Computed values

Compound  Symmetry  Case  Method  Remark  γ_surf [J/m^2]
Ba3SrLa4V8O24(101) surface  P4/mmm  -  r²SCAN  may be polar  1.32
scheelite SrWO4  I41/a  (112) surface, ending in O over O  r²SCAN  -  0.64
W2Re10C7(0001) surface  P-6m2  -  r²SCAN  -  3.66
SrIr2In2(100) surface  P4/nmm  film thickness 6.7 Å  r2SCAN+rVV10  doubtful: it includes the strain energy of another functional's geometry  1.29
CsPt(21-30) surface  P6_3/mmc  -  r²SCAN  -  0.31
HfO2  P42/nmc  (001) surface  r²SCAN  -  1.42
Ir2Ni5Ga(110) surface  Fmmm  film thickness 6.3 Å  HSE12s  doubtful: it includes the strain energy of another functional's geometry  -0.55
Ba3Lu2O6(101) surface  I4/mmm  film thickness 4.2 Å  HISS+SOC  doubtful: it includes the strain energy of another functional's geometry  0.71